First-principles data

When Ti2IrGa3 [P63/mmc, No. 194] is calculated with r2SCAN meta-GGA, the titanium 3d occupation number per atom is 2.9, the occupied Ti 3d band center relative to the Fermi level is -1.90 eV, the iridium 5d occupation number per atom is 8.0, the occupied Ir 5d band center relative to the Fermi level is -3.41 eV, the gallium 4s occupation number per atom is 1.1 and the occupied Ga 4s band center relative to the Fermi level is -7.32 eV.
When Ca6Ag16N [Im-3m, No. 229] is calculated with r2SCAN meta-GGA, the silver 4d occupation number per atom is 9.9, the occupied Ag 4d band center relative to the Fermi level is -4.93 eV, the nitrogen 2p occupation number per atom is 4.9 and the occupied N 2p band center relative to the Fermi level is -2.61 eV.
We ran r²SCAN+U on K2FeF6 [C2/m, No. 12] and found that its potassium 3p occupation number per atom is 6.0, its centre of gravity of the occupied K 3p states with respect to the top of the valence band is -10.32 eV, its iron 3d occupation number per atom is 5.4, its centre of gravity of the occupied Fe 3d states with respect to the top of the valence band is -5.89 eV, its fluorine 2p occupation number per atom is 5.6 and its centre of gravity of the occupied F 2p states with respect to the top of the valence band is -2.59 eV.
When C3H3AgN2 [Pbca, No. 61] is calculated with r²SCAN+rVV10, the silver 4d occupation number per atom is 9.7, the centre of gravity of the occupied Ag 4d states with respect to the top of the valence band is -3.07 eV, the carbon 2p occupation number per atom is 2.9, the centre of gravity of the occupied C 2p states with respect to the top of the valence band is -4.99 eV, the nitrogen 2p occupation number per atom is 3.4 and the centre of gravity of the occupied N 2p states with respect to the top of the valence band is -4.78 eV.
We ran r²SCAN+rVV10 on BiGe5Te4 [I4/mmm, No. 139] and found that its germanium 4s occupation number per atom is 1.8, its occupied Ge 4s band center relative to the Fermi level is -7.65 eV, its germanium 4p occupation number per atom is 2.3, its bismuth 6s occupation number per atom is 1.7, its occupied Bi 6s band center relative to the Fermi level is -10.78 eV and its bismuth 6p occupation number per atom is 3.0.
We ran r²SCAN+rVV10 on Cs3Sb2Br3Cl6 [P-3m1, No. 164] and found that its cesium 5p occupation number per atom is 6.0, its centre of gravity of the occupied Cs 5p states with respect to the top of the valence band is -7.88 eV, its antimony 5s occupation number per atom is 1.9, its centre of gravity of the occupied Sb 5s states with respect to the top of the valence band is -7.92 eV, its antimony 5p occupation number per atom is 2.1 and its bromine 4p occupation number per atom is 5.5.
When C16H14N4O5 [P-1, No. 2] is calculated with r²SCAN+rVV10, the carbon 2p occupation number per atom is 2.6, the centre of gravity of the occupied C 2p states with respect to the top of the valence band is -4.93 eV, the hydrogen 1s occupation number per atom is 0.7, the centre of gravity of the occupied H 1s states with respect to the top of the valence band is -5.33 eV, the oxygen 2p occupation number per atom is 4.4 and the centre of gravity of the occupied O 2p states with respect to the top of the valence band is -3.89 eV.
We ran r2SCAN meta-GGA on K3Na3ZnF8 [R-3m] and found that its potassium 3p occupation number per atom is 6.0, its centre of gravity of the occupied K 3p states with respect to the top of the valence band is -10.62 eV, its zinc 3d occupation number per atom is 10, its centre of gravity of the occupied Zn 3d states with respect to the top of the valence band is -2.62 eV, its fluorine 2p occupation number per atom is 5.8 and its centre of gravity of the occupied F 2p states with respect to the top of the valence band is -1.54 eV.